Within r2SCAN, Mg2Ge5N8 in P21/m is found to have a unit cell volume (Z = 2) of 355.8 Å³ and a volume per atom of 11.86 Å³.

Be2NiCo in I4/mmm was studied in r2SCAN, where its unit cell volume (16 atoms) equals 136.5 Å³.